First-principles data

According to r2SCAN, Sr₂TiPt₇P₃ (space group I-4m2) has a unit cell volume (26 atoms) of 455.5 Å³.